First-principles data

With r²SCAN+rVV10, we obtain for Sr5As3F (I4/mcm) a C11 of 80.0 GPa, a C12 of 21.0 GPa, a C13 of 27.1 GPa, a C33 of 73.1 GPa, a C44 of 23.1 GPa and a C66 of 36.8 GPa. With r2SCAN, we obtain for EuBeH4 (Pnma) a mean Bader atomic volume of europium of 18.7 Å³, a mean Bader atomic volume of beryllium of 2.1 Å³ and a mean Bader atomic volume of hydrogen of 9.4 Å³. Calculations on TaNi4 (I4/m) with HSE06 yield a frequency of the lowest Γ-point optical mode (negative values denote imaginary frequencies) of 153.4 1/cm. Calculations on amorphous Si0.65Ta0.13Y0.12Al0.1Ox with a learned potential yield a ρ of 3.271 g/cm^3, an atomic number density of 67.365 atoms/nm³ and a mean cationic coordination number of 4.440.